BaCoIrP2 in No. 119, 193Ir Mössbauer resonance
functional: r2SCAN
chemical isomer shift of Ir relative to iridium metal: 0.24 mm/s